First-principles data

Formula, Symmetry, Method, Result
Al1 Ca3 Dy2 Na1 Ru6 Si5, P4mm, DFT (r2SCAN), cell volume 366.7 Å³; number of atoms in the cell 18
NaPoS2, I41/amd, PET-MAD-S 1.6 (machine-learned potential), cell volume (16 atoms) 383.5 Å³
A15 Ta3Au, -, hybrid DFT (HSE06), cell volume (Z = 2) 140.9 Å³
O6 Te1 Zn3, R3, hybrid DFT (HSE06), "cell volume (hexagonal axes, 30 atoms) 323.1 Å³; volume per atom 10.77 Å³"
Al1 Ba2 F9 Zn1, Pnma, DFT (r2SCAN), cell volume 722.8 Å³; number of formula units Z 4
Re1 Sb4 V1, Cm, PET-OMAD-S (machine-learned potential), cell volume (Z = 2) 245.1 Å³
FeB-type TiSi, Pnma, BLYP, cell volume (Z = 4) 124.2 Å³
Cd4 Mg4 S4 Se1 Te3, I4/mmm, PET-MAD-S 1.6 (machine-learned potential), cell volume 730.3 Å³; number of atoms in the cell 32; volume per atom 22.82 Å³
zinc blende SiGe, F-43m, DFT (r2SCAN), cell volume (8 atoms) 171.6 Å³
cinnabar-phase HgSe, -, DFT (PBE), cell volume 142.5 Å³; number of atoms in the cell 6
Al4 Mn3 Ni1, P4/mmm, DFT (r2SCAN), cell volume 106.3 Å³; number of formula units Z 1
Cd2 Hg2 S5 Zn1, Cm, hybrid DFT (HSE06), cell volume (20 atoms) 490.1 Å³